Calculated properties

formula & space group & theory & result \\
\hline
monoclinic Cd$_{2}$Se$_{3}$TeZn$_{2}$ & C2, No. 5 & vdW-DF & volume of the conventional unit cell (16 atoms) 480.4 Å³ \\
rhombohedral Al$_{2}$As$_{2}$Ca & R$\bar{3}$m, No. 166 & r²SCAN & volume of the conventional unit cell (hexagonal axes, Z = 3) 349.3 Å³; volume per atom 23.29 Å³ \\
monoclinic Hf$_{2}$Se$_{7}$TeZr$_{2}$ & Pm, No. 6 & rev-vdW-DF2 & volume of the conventional unit cell 308.2 Å³; number of atoms in the cell 12; volume per atom 25.69 Å³ \\
tetragonal Ga$_{10}$Ru$_{3}$Yb$_{2}$ & P4/mbm, No. 127 & r²SCAN & volume of the conventional unit cell 494.1 Å³; number of formula units Z 2 \\
chalcopyrite MgP$_{2}$Sn & - & r2SCAN+rVV10 & volume of the conventional unit cell 396.2 Å³; number of atoms in the cell 16 \\
BaCaP2Se6 & P21 & r2SCAN+rVV10 & volume of the conventional unit cell 536.2 Å³; number of formula units Z 2; volume per atom 26.81 Å³ \\
ScAuPb & F-43m & GGA-PBEsol & volume of the conventional unit cell 278.7 Å³; number of formula units Z 4 \\
orthorhombic BaGa$_{2}$Mg$_{5}$ & Immm, No. 71 & GGA-PBEsol & volume of the conventional unit cell (16 atoms) 391.8 Å³ \\
orthorhombic Ge$_{2}$N$_{2}$O & Cmc2$_{1}$, No. 36 & r²SCAN & volume of the conventional unit cell 276.1 Å³; number of atoms in the cell 20 \\
Co2VGe & Fm-3m & r²SCAN & volume of the conventional unit cell (Z = 4) 187.5 Å³ \\
orthorhombic BrClIn$_{2}$O$_{2}$ & Pmm2, No. 25 & HSE06+D3(BJ) & volume of the conventional unit cell 119.2 Å³; number of atoms in the cell 6; volume per atom 19.86 Å³ \\
L12 ZrIr3 & Pm-3m & vdW-DF-cx & volume of the conventional unit cell 61.41 Å³; number of atoms in the cell 4 \\